Calculated properties

- InAu₃Na₂ [R3̄m]: DFT-r2SCAN cell volume (hexagonal axes) 381.4 Å³, number of formula units Z 3
- TmFeGe2O7 [C2/m]: PBE+U cell volume (44 atoms) 559.2 Å³
- FeY₂Br₂ [P2₁/m]: r2SCAN+rVV10 cell volume (10 atoms) 268.4 Å³
- RbKF3 [Imma]: DFT-r2SCAN cell volume 427.8 Å³, number of formula units Z 4
- Ca2Bi [I4/mmm]: r2SCAN+rVV10 cell volume (Z = 4) 390.8 Å³
- GeSiCSn [P3m1]: DFT-r2SCAN cell volume (8 atoms) 148.3 Å³, volume per atom 18.53 Å³
- Zr2InN [P63/mmc]: DFT-PBEsol cell volume 136.3 Å³, number of atoms in the cell 8
- InY₂La [Pmm2]: DFT-r2SCAN cell volume (4 atoms) 124.1 Å³, volume per atom 31.02 Å³
- B2 MnZn [Pm-3m]: OFR2 cell volume 27.66 Å³, number of atoms in the cell 2
- hcp cadmium: DFT (LDA) cell volume 40.12 Å³, number of atoms in the cell 2, volume per atom 20.06 Å³
- SmCrO3 [Pnma]: DFT-r2SCAN cell volume (Z = 4) 225.6 Å³
- TiGaAlO₅ [Cmc2₁]: MACE-MPA-0 (machine-learned potential) cell volume 351.8 Å³, number of formula units Z 4, volume per atom 10.99 Å³